With r2SCAN+rVV10, we obtain for hexagonal Y₄AlN₃ [P6₃/mmc, hexagonal] a net magnetic moment μ of 0.00 μ_B/atom.
Calculations on rhombohedral Zn₂Sn₃Te₅ [R3m, rhombohedral] with HSE06+D3 yield a net magnetic moment μ of 0.00 μ_B/atom.
Calculations on Ba2SrAl2N4 [Pnna] with r2SCAN yield a net magnetic moment μ of 0.00 μ_B/atom.
With r2SCAN, we obtain for RuOsP8 [P-31c] a net magnetic moment μ of 0.00 μ_B/atom.